Calculated properties

PuPtGe in Imm2; r²SCAN; cell volume (12 atoms): 241.2 Å³
HfFeIr₂Co₂Al₂ in P-4m2; MACE-MPA-0 (machine-learned potential); cell volume: 110.9 Å³; number of formula units Z: 1
Ba₂(BO₃)Br in P-3m1; r²SCAN; unit cell volume: 293.4 Å³; number of formula units Z: 2
Na₂InAlSe₄ in I-4; N12-SX; cell volume V: 453.6 Å³; number of formula units Z: 2
L12 TaAl₃; r2SCAN+SOC; cell volume (Z = 1): 62.50 Å³
Lu₂Cr₂CSi₂ in Fmmm; PET-OMat-S (machine-learned potential); cell volume V (28 atoms): 433.7 Å³
ZrSe in P6₃/mmc; MACE-MPA-0 (machine-learned potential); unit cell volume (4 atoms): 80.54 Å³
Cu2MnTiO6 in P2/m; r2SCAN+U; unit-cell volume (20 atoms): 203.6 Å³; volume per atom: 10.18 Å³
Mg₇Nb₄V₂ in R-3m; GGA-PBE; unit-cell volume (hexagonal axes): 720.7 Å³; number of atoms in the cell: 39; volume per atom: 18.48 Å³
AgLuO₂ in R-3m; PET-MAD-S 1.6+D3(BJ) (machine-learned potential); unit cell volume (hexagonal axes): 160.7 Å³; number of atoms in the cell: 12
Cs₂NaAl₃F₁₂ in R-3m; r2SCAN+rVV10; volume of the unit cell (hexagonal axes, 54 atoms): 764.1 Å³
Sr₂InAg₄Ga₃ in P-4m2; PET-OMat-S (machine-learned potential); unit cell volume: 233.8 Å³; number of formula units Z: 1; volume per atom: 23.38 Å³